DFT results

formula	space group	functional	unit-cell volume (hexagonal axes, Z = 3) [Å³]
PtPdSi₄	R-3m	SevenNet-0 (machine-learned potential)	296.1